Q: What does DFT-HSE06 give for iridium tin silicide (Ir₂SnSi₂) (I4/mmm)?
A: The calculated bandgap is 0.00 eV.

Q: What does r2SCAN+SOC give for gallium molybdenum oxide (Ga₂MoO₆) (P4₂/mnm) (remark: The undoped crystal's own electrons and holes change the coefficient by 10 μV/K or more up to 10¹⁸ per cm³ at 900 K, and the second set's often at heavier doping and lower temperature too. Those values hang on the gap, and on giving electrons and holes the same relaxation time. r2SCAN usually makes a gap too narrow. HSE06 gives these bands a gap of 2.00 eV)?
A: The σa/τ (undoped, 600 K) is 0.00022 ×10¹⁸ per Ω m s, the σa/τ (undoped, 900 K) is 0.0099 ×10¹⁸ per Ω m s, the relaxation-time-normalized electrical conductivity of the undoped crystal parallel to the c axis at 600 K is 0.00047 ×10¹⁸ per Ω m s and the relaxation-time-normalized electrical conductivity of the undoped crystal parallel to the c axis at 900 K is 0.022 ×10¹⁸ per Ω m s.

Q: What does DFT-r2SCAN give for PtAg₃ intermetallic (P4/mmm)?
A: The color coordinate L* is 84, the a* coordinate in CIELAB color space is 1, the CIELAB b* is 8 and the CIELAB chroma C* is 8.

Q: What does DFT-r2SCAN give for yttrium magnesium indium nitride (Y₂MgInN) (P4/mmm)?
A: The shear modulus of elasticity is 69.1 GPa, the Young modulus is 165 GPa, the lateral contraction ratio ν is 0.19, the mass per unit volume is 5.38 g cm⁻³, the bulk modulus (K) is 88.1 GPa and the universal anisotropy factor AU is 0.35.

Task: estimate the DFT-r2SCAN result for CoPd₂Pt intermetallic (P4mm).
Answer: average volume per atom 14.1 Å³/atom

Task: estimate the r2SCAN with HSE06 band edges result for N on O's site in Sr2Bi2O7 (Imma) (site 4e at 0 0.25 0.85, in equilibrium with the phases into which the crystal would decompose) (remark: further charges may be stable).
Answer: E_form at the VBM (q = +2) 1.24 eV

Task: estimate the DFT-r2SCAN result for Ba3Pd2Ga2 (Immm).
Answer: width of the energy range where the principal components of Re ε differ in sign 0.00 eV and average interband ε₂ between 800 and 2500 nm 25

Q: What does DFT-r2SCAN give for Mn3Rh4Al (Pmmm)?
A: The n(Mn 3d) per atom summed over filled states is 5.5, the EF-referenced center of mass of the occupied Mn 3d partial DOS is -2.64 eV, the n(Rh 4d) per atom summed over filled states is 8.5, the EF-referenced center of mass of the occupied Rh 4d partial DOS is -2.65 eV, the n(Al 3p) per atom summed over filled states is 2.2 and the EF-referenced center of mass of the occupied Al 3p partial DOS is -3.81 eV.

Task: estimate the DFT-r2SCAN result for zirconium gold gallium carbide (Zr₄AuGaC₂) (P6̄m2).
Answer: DOS(EF) (with SOC) 0.65 per eV per atom

Q: What does r2SCAN+rVV10 give for amorphous ITZO (In:Zn:Sn = 52:36:12) (remark: a learned potential made the glass)?
A: The dens. is 6.52 g cm⁻³.

Task: estimate the r2SCAN+rVV10 result for thallium barium thorium sulfide (Tl₂BaThS₄) (P2/m).
Answer: nearest-neighbour Th–S distance 2.75 Å, nearest-neighbour Ba–S distance 3.08 Å and nearest-neighbour Tl–S distance 3.17 Å

Q: What does DFT-r2SCAN give for PtCd₅ intermetallic (P6̄2m) (at the lattice parameters of PtAg₅)?
A: The average DOS within approximately ±0.2 eV of the Fermi level is 0.249 states/eV per atom, the direction-averaged Drude plasma frequency is 7.755 eV, the ab-plane unscreened plasma frequency is 7.554 eV, the c-axis Drude plasma frequency is 8.143 eV, the orientationally averaged ρλ figure of merit is 10.38 10⁻¹⁶ Ω m² and the in-plane ρ0 × λ (⊥ c) is 10.78 10⁻¹⁶ Ω m².